Simulation summary

Within r2SCAN, BeInAlTe3Se [P1] is found to have a longitudinal wave speed c_L in a polycrystal of 3.700 km/s, a transverse wave speed c_T in a polycrystalline solid of 2.122 km/s and a Debye temperature (elastic) of 227.4 K. Within PET-MAD-S 1.6 (machine-learned potential), Cs2NaRhCl6 [Fm-3m] is found to have a longitudinal wave speed c_L in a polycrystal of 3.514 km/s, a transverse wave speed c_T in a polycrystalline solid of 2.061 km/s and a Debye temperature (elastic) of 226.3 K.